DFT results

[r2SCAN+rVV10] triclinic C₂₂H₃₀N₄O₂ [#2]: volume of the unit cell (58 atoms) = 478.5 Å³
[r2SCAN+rVV10] cubic K₂SiF₆ [#225]: volume of the unit cell = 500.0 Å³, number of atoms in the cell = 36, volume per atom = 13.89 Å³